Computed values

A Sb substitutional on Sn in Cu$_2$CdSnSe$_2$S$_2$ [Fmm2, No. 42] was studied in r²SCAN with HSE06 band edges, where its zero-phonon line for hole capture in charge state 0 equals 0.65 eV, its structural relaxation energy after a defect of charge 0 captures a hole equals 0.13 eV, its mean phonon energy E$_{ph}$ for capture of a hole by the 0 charge state equals 24 meV, its S (Huang–Rhys, lower bound) for h⁺ capture at q = 0 equals 5.4, its crossing-point barrier for nonradiative multiphonon hole capture by the center in charge state 0 equals 0.52 eV and its luminescence band maximum for radiative capture of a hole by the defect with charge 0 equals 0.52 eV.